First-principles data

Y6SbTe3S2 in C2/m, no. 12 by r2SCAN+rVV10 → C46 25.1 GPa
Y2CTe in P63/mmc, no. 194 by r2SCAN+rVV10 → bulk modulus B 94 GPa